SrRh2P2 (space group I4/mmm) by r²SCAN, with independent particles => imaginary refractive index k of the film at 365 nm 1.87, Re(ñ) of the film at 365 nm 2.39
YCr2AsO8 (space group Cm, No. 8) by r²SCAN+U with the gap of HSE06, with independent particles => imaginary refractive index k of the film at 365 nm 0.10, Re(ñ) of the film at 365 nm 2.33
Rb2PaF7 (space group C2/c, No. 15) by r²SCAN with the gap of HSE06, with independent particles => imaginary refractive index k of the film at 365 nm 0.00, Re(ñ) of the film at 365 nm 1.59
TiS5 (space group Cmcm, No. 63) by r²SCAN, with independent particles => imaginary refractive index k of the film at 365 nm 1.54, Re(ñ) of the film at 365 nm 2.50
Zr2CS MAX phase (space group P63/mmc) by r²SCAN, with independent particles => imaginary refractive index k of the film at 365 nm 1.69, Re(ñ) of the film at 365 nm 2.43
Pr4BiTe3 (space group I4/mmm, No. 139) by r²SCAN, with independent particles => imaginary refractive index k of the film at 365 nm 1.28, Re(ñ) of the film at 365 nm 2.65
TaMn2Pd9 (space group P4/mmm, No. 123) by r²SCAN, with independent particles => imaginary refractive index k of the film at 365 nm 3.41, Re(ñ) of the film at 365 nm 2.40
SmNi2Sb2 (space group P4/nmm, No. 129) by r²SCAN, with independent particles => imaginary refractive index k of the film at 365 nm 2.09, Re(ñ) of the film at 365 nm 2.51